DFT results

We ran hybrid DFT (HSE06) on aluminum incorporated on the indium sublattice in bixbyite indium(III) oxide and found that its E(+/0) - E_VBM is 0.41 eV and its E_CBM - E(+/0) is 2.19 eV.
We ran DFT (r2SCAN) on Mg2InAl in R-3m, No. 166 and found that its unscreened Drude plasma frequency ħω_p is 8.98 eV, its lowest unscreened intraband plasma energy over electric-field directions is 8.07 eV, its energy of the lowest plasmon mode is 12.08 eV, its plasmonic quality factor −ε_1/ε_2 at 633 nm is 0.78, its opaque-surface solar absorptance α_sol is 15 % and its daylight transmission at 10 nm thickness is 13 %.
We ran DFT (r2SCAN) on CaPd6Bi in P4/mmm, No. 123 and found that its total DOS at the Fermi energy calculated with SOC is 0.28 per eV per atom.
When silver incorporated on the palladium sublattice in Sc4RhPd2Ga in R-3m, No. 166 (1 in 8) is calculated with DFT (PBEsol), the mean density of states in a window of roughly ±0.4 eV centred on E_F is 0.640 states/eV per atom.
When YPt2In in P63/mmc, No. 194 is calculated with DFT (r2SCAN), the calculated density is 12.22 g cm⁻³, the energy above the lowest-energy combination of other phases is -26 meV per atom, the crystal binding energy relative to isolated atoms is 5.54 eV per atom and the density of states at the Fermi energy is 0.56 per eV per atom.
When CaAg3Al2 in P6/mmm, No. 191 is calculated with DFT (r2SCAN), the width of the photon-energy range with hyperbolic dispersion is 0.00 eV and the average interband ε₂ between 800 and 2500 nm is 34.
We ran DFT (r2SCAN) on calcium incorporated on the gallium sublattice paired with lithium in an interstitial position in gallium(III) nitride and found that its binding energy of the complex for Ca_Ga^× + Li_i^• -> (Ca_Ga-Li_i)^• (isolated defects minus complex) is 0.26 eV and its binding energy of the complex for Ca_Ga′ + Li_i^• -> (Ca_Ga-Li_i)^× (isolated defects minus complex) is 0.50 eV.
We ran r²SCAN+rVV10 on the Rh(111)/1L HfSe2 junction and found that its unrelaxed interfacial cleavage energy is 1.349 J/m2, its vertical separation d_z at the interface is 2.267 Å, its work function Φ of the contact is 5.175 eV and its VL shift on addition of the two-dimensional layer is -0.236 eV.
When Mg6Pd10Cu in P-31m, No. 162 is calculated with DFT (r2SCAN), the partial DOS of Pd 4d states at E_F per eV and Pd atom is 0.18 and the partial DOS of Cu 3d states at E_F per eV and Cu atom is 0.089.
When VFe4Co in P4/mmm is calculated with DFT (r2SCAN), the calculated density is 7.78 g cm⁻³, the energy above the lowest-energy combination of other phases is 20 meV per atom, the crystal binding energy relative to isolated atoms is 4.81 eV per atom and the density of states at the Fermi energy is 0.50 per eV per atom.
When GeSiSe3 in C2/m is calculated with r²SCAN+rVV10, the volume per atom is 25.2 Å³ per atom.
We ran MEAM (force field) on γ′-Pt3Al (-3.6% biaxial strain in the (001) plane) and found that its lowest ω_opt(Γ) (< 0 if imaginary) is 118.2 cm-1.
We ran DFT (r2SCAN) on ErNiGe in Pnma, No. 62 (remark: metallic, and in good metals electrons carry most of the heat) and found that its Pugh's ratio B/G is 1.79, its longitudinal speed of sound is 4.64 km s⁻¹, its sound velocity v_T (shear mode) is 2.63 km s⁻¹, its Debye velocity is 2.92 km s⁻¹, its T_D is 338 K and its κ_L,min is 0.83 W/m·K.
When the Ca2Ta2O6F(111) surface in Fd-3m, No. 227 (terminated by 3 O, with F beneath) is calculated with DFT (r2SCAN), the work function is 3.40 eV.
We ran r²SCAN+rVV10 on FrRb3I4 in Cmmm, No. 65 and found that its convex hull distance ΔE_hull is 21 meV per atom, its calculated density is 3.98 g cm⁻³ and its SOC-corrected formation energy is -1.685 eV per atom.
We ran r²SCAN+rVV10 on AgIrTe2 in R-3m and found that its rigidity modulus is 17.8 GPa, its Young's modulus is 49.6 GPa, its Poisson ratio is 0.39, its calculated density is 8.46 g cm⁻³, its bulk modulus B is 75.6 GPa and its universal elastic anisotropy index is 13.
We ran PBE0 on a native fluorine interstitial paired with hydrogen in an interstitial position in fluorite calcium fluoride and found that its E(+/0) - E_VBM is 1.08 eV and its E(0/2-) - E_VBM is 7.35 eV.
When ZnAlSbTe in R3m is calculated with r²SCAN+SOC, the valence-band split-off energy is 0.69 eV, the spin-splitting energy ΔE (VB) is 0.00 meV, the conduction-band spin splitting Δ_c is 0.00 meV and the conduction-band spin-splitting constant α is 0.12 eV Å.
We ran PET-OMat-S (machine-learned potential) on Pb2AlNbO6 in Fm-3m, No. 225 and found that its compression modulus is 167 GPa.
When CrTe2 in Cmce is calculated with hybrid DFT (HSE06), the calculated band gap is 0.00 eV.
We ran WC on MoGe2C3 in P3m1 and found that its formation energy from the elements is 0.53 eV per atom.
When CoFeCrO4 in P41 is calculated with r²SCAN+U, the per-atom electron population of the occupied Co(3d) states is 7.2, the cobalt 3d band centre (filled states only, valence band top at zero) is -2.54 eV, the per-atom electron population of the occupied Fe(3d) states is 5.7, the iron 3d band centre (filled states only, valence band top at zero) is -5.75 eV, the per-atom electron population of the occupied Cr(3d) states is 4.1 and the chromium 3d band centre (filled states only, valence band top at zero) is -2.28 eV.
When K2HfNbO6 in Fm-3m, No. 225 is calculated with DFT (PBEsol), the Poisson's ratio (Hill) is 0.259, the polycrystalline longitudinal sound velocity is 7.351 km s⁻¹, the aggregate shear-wave velocity V_S is 4.191 km s⁻¹ and the Debye temperature derived from elastic moduli is 584.7 K.
We ran DFT (r2SCAN) on PaCo2Ni in P4/mmm and found that its V_zz at the Co nucleus is -3.18 ×10²¹ V/m², its Co-site field-gradient asymmetry parameter is 0.60, its modulus of the cobalt nuclear quadrupole coupling e²Qq/h is 32.3 MHz, its highest Co NQR frequency is 6.66 MHz, its V_zz at the Ni nucleus is -4.73 ×10²¹ V/m² and its Ni-site field-gradient asymmetry parameter is 0.00.